Compound  Space group  Theory  Remark  Result
orthorhombic BaBr₂  -  PBE  -  volume of the conventional unit cell (Z = 4) 436.0 Å³
NiPu₂RbS₄  Cmcm  r²SCAN  -  cell volume V 771.5 Å³; number of formula units Z 4
Ir3NiGeSi3  Pm  optB88-vdW  -  unit cell volume (8 atoms) 117.4 Å³; volume per atom 14.67 Å³
Mg₆S₄SeTe  P1  HSE06  -  unit cell volume (Z = 1) 297.8 Å³; volume per atom 24.82 Å³
Ge₅S₂Se₃  C2/m  MACE-MPA-0 (machine-learned potential)  -  volume of the conventional unit cell 434.4 Å³; number of atoms in the cell 20
wolframite-type MnMoO₄  P2/c  r2SCAN+U  -  volume of the unit cell (Z = 2) 137.3 Å³
In3F5  Pm  r2SCAN+rVV10  -  cell volume 135.8 Å³; number of formula units Z 1
SiZr₂  I4/mcm  mBEEF  -  unit-cell volume 229.9 Å³; number of atoms in the cell 12
TiTa4Mo3Te  P4/nmm  rev-vdW-DF2  -  unit cell volume (18 atoms) 320.6 Å³; volume per atom 17.81 Å³
Ga₃La  Pm-3m  PET-OMat-S (machine-learned potential)  -  unit cell volume (4 atoms) 89.81 Å³; volume per atom 22.45 Å³
AlCdPSe  R3m  B1WC  -  cell volume (hexagonal axes) 281.3 Å³; number of formula units Z 3; volume per atom 23.44 Å³
AuCa₂Sb  Fm-3m  MS2  -  cell volume V 416.2 Å³; number of atoms in the cell 16
YMoN3  Pmc21  SevenNet-l3i5 (machine-learned potential)  -  unit cell volume 134.8 Å³; number of atoms in the cell 10
S₅Sn₃Te  P3m1  r2SCAN+rVV10  -  unit-cell volume 220.9 Å³; number of atoms in the cell 9
Cd₂PbTe₃  Imm2  SCAN  -  unit cell volume (12 atoms) 463.3 Å³
Ge₂NbZr  Immm  PBEsol  -  conventional cell volume 140.1 Å³; number of formula units Z 2; volume per atom 17.51 Å³
H₆IrLi₂Na  P-3m1  PBEsol  -  volume of the unit cell 114.2 Å³; number of formula units Z 1
Ba₃CaO₄  Cmmm  r2SCAN+D3(BJ)  -  cell volume V 307.2 Å³; number of formula units Z 2; volume per atom 19.20 Å³
SnMoSe4  Cm  rev-vdW-DF2  -  conventional cell volume 278.4 Å³; number of formula units Z 2
KTlO2  R-3m  SCAN  -  cell volume V (hexagonal axes, Z = 3) 188.0 Å³
HfN₂SSe  I-4m2  PBE  -  cell volume V 159.8 Å³; number of atoms in the cell 10
Ca₂₃Hf₄MgO₃₂  Cmmm  r2SCAN0  -  volume of the unit cell (120 atoms) 1698 Å³; volume per atom 14.15 Å³
GeIrTi  P-6m2  LDA  -  conventional cell volume (Z = 1) 43.22 Å³
NTeU  P4/nmm  LDA  doubtful: it relaxed to a cell whose proportions differ from the given one's by over 8%  unit cell volume (Z = 2) 109.2 Å³